DFT results

Within r²SCAN+rVV10, TlSbO3 [P-31c] is found to have a unit-cell volume (Z = 4) of 344.6 Å³. Within PET-OMat-S (machine-learned potential), KSnSe2S [No. 2] (remark: doubtful: it relaxed to a cell whose proportions differ from the given one's by over 8%) is found to have a unit cell volume (10 atoms) of 326.8 Å³ and a volume per atom of 32.68 Å³. Within LDA, Pb2HgSnSe4 [No. 10] is found to have a unit cell volume of 203.5 Å³, a number of atoms in the cell of 8 and a volume per atom of 25.44 Å³. Nb2TiCN2 [No. 6] was studied in PET-OMAD-S (machine-learned potential), where its unit cell volume equals 66.65 Å³ and its number of formula units Z equals 1. Na2LiAg3C6 [No. 155] was studied in LAK, where its unit cell volume (hexagonal axes, 36 atoms) equals 712.0 Å³ and its volume per atom equals 19.78 Å³. Within r²SCAN, Sc2Rh5Sn [Pbam] is found to have a unit-cell volume (Z = 2) of 249.4 Å³. Within PET-OMat-S+D3(BJ) (machine-learned potential), BiSb3Te6 [No. 6] is found to have a cell volume V (Z = 1) of 324.6 Å³. Mo2MnVPt4 [Cmmm] was studied in r²SCAN (remark: doubtful), where its unit cell volume (16 atoms) equals 236.5 Å³. Within r²SCAN, Cu3Al2GaTe6 [No. 157] is found to have a cell volume V of 331.2 Å³ and a number of atoms in the cell of 12. Within r²SCAN+U, ferrous titanate [No. 8] is found to have a unit-cell volume of 420.0 Å³, a number of atoms in the cell of 40 and a volume per atom of 10.50 Å³. Rh3AuZn2 [No. 123] was studied in SOGGA, where its unit cell volume equals 82.46 Å³ and its number of atoms in the cell equals 6. NbPt2Al5 [No. 69] was studied in r²SCAN, where its volume of the unit cell equals 489.5 Å³ and its number of formula units Z equals 4.